Simulation summary

crystal & functional & density of states within about 0.4 eV of the Fermi level [states/eV per atom] \\
\hline
AuCu3-type YPd$_{3}$ & DFT-LDA & 0.614 \\